compound; symmetry; functional; result
TaW₆; I4/mmm, No. 139; r²SCAN+SOC; "unit cell volume (14 atoms) 226.3 Å³; volume per atom 16.16 Å³"
Li3SbO4; P2/c; r²SCANh; "conventional cell volume 149.3 Å³; number of formula units Z 2; volume per atom 9.330 Å³"